ZrCl2 [P-1, #2]
functional: r2SCAN+rVV10
distance to the next valence band of its spin: 0.02 eV